Formula, Space group, Method, Result
GeLa2SnZn2, P-6m2, WC, volume of the unit cell 144.3 Å³; number of formula units Z 1
RuSbZr, P31m, PET-OMat-S (machine-learned potential), conventional cell volume 174.2 Å³; number of atoms in the cell 9; volume per atom 19.35 Å³
GeIrMn, Pnma, r2SCAN+rVV10, unit cell volume 180.0 Å³; number of formula units Z 4
AlTaO4, Pbcn, PET-MAD-S 1.6 (machine-learned potential), unit cell volume (Z = 4) 240.5 Å³